compound & space group & theory & density [g/cm³] & energy above competing phases [meV/atom] & cohesive energy [eV/atom] & states at Fermi level [per eV per atom] \\
\hline
Pd2HfTaSe6 & Cm & r²SCAN+rVV10 & 7.64 & 69 & 4.87 & 0.21 \\